Compound, Symmetry, Method, Result
AlMoPt₆, P4/mmm, EAM (force field), unit-cell volume (Z = 1) 121.3 Å³
Bi₃SbTe₆, Pm, PBE+D3(BJ), unit-cell volume (Z = 1) 335.7 Å³; volume per atom 33.57 Å³
HfScY₂Zn₁₂, P6̄m2, r2SCAN, unit-cell volume 272.3 Å³; number of atoms in the cell 16
Au₂In₃Pd₂Sn, Pmm2, PET-OMAD-S (machine-learned potential), unit-cell volume (Z = 1) 153.9 Å³
AlSiTe₃, P3̄1m, r²SCAN+rVV10, unit-cell volume (10 atoms) 291.6 Å³
Bi₂SnTe, P4/nmm, r²SCAN+rVV10, unit-cell volume 265.5 Å³; number of formula units Z 2
Al₃Co₄Ta, P4/mmm, HSE06, unit-cell volume 93.97 Å³; number of formula units Z 1
LaCd3Bi3, P63/mmc, r2SCAN, unit-cell volume 475.4 Å³; number of formula units Z 2
Ag₈La₁₀PtZn, I4/mmm, SevenNet-0 (machine-learned potential), unit-cell volume (40 atoms) 1102 Å³; volume per atom 27.55 Å³
As₂Li₂O₁₀SnTi, P2₁/m, r²SCAN+rVV10, unit-cell volume (Z = 2) 373.4 Å³
Pb3Zr2TiO9, Pm, WC, unit-cell volume 208.3 Å³; number of formula units Z 1
As₂AuCl₂Cu₅Li₆O, P4/mmm, SCAN, unit-cell volume (Z = 1) 238.5 Å³
AlBi₂Ga, R3m, HSE06, unit-cell volume (hexagonal axes) 385.1 Å³; number of atoms in the cell 12; volume per atom 32.09 Å³
NpO₂, Fm3̄m, PBEsol, unit-cell volume (Z = 4) 151.1 Å³
GaNiRhSc, F4̄3m, HSE06, unit-cell volume 228.5 Å³; number of atoms in the cell 16
Zr2NbO6, P-3m1, MACE-MPA-0 (machine-learned potential), unit-cell volume (Z = 1) 100.1 Å³
SiTiV, P4/nmm, PET-MAD-S 1.6 (machine-learned potential), unit-cell volume 86.51 Å³; number of formula units Z 2; volume per atom 14.42 Å³
HgLi₂S₂Se₂Si, C2, LDA, unit-cell volume (Z = 2) 337.7 Å³
Cu₉O₁₀, P1̄, r²SCAN+U+rVV10, unit-cell volume (Z = 1) 200.5 Å³
FeKO₂, I4̄2d, HSE06, unit-cell volume (16 atoms) 254.9 Å³
GaHf₂O, P6₃/mmc, PBEsol, unit-cell volume (Z = 2) 119.7 Å³
BaCaGeS₄, P2₁/m, PET-MAD-S 1.6 (machine-learned potential), unit-cell volume 360.4 Å³; number of atoms in the cell 14
La₂NSnY, P4/mmm, vdW-DF, unit-cell volume 132.7 Å³; number of atoms in the cell 5; volume per atom 26.54 Å³
Ca4Ir4RuAu3, P2/m, PET-OMat-S (machine-learned potential), unit-cell volume 230.7 Å³; number of formula units Z 1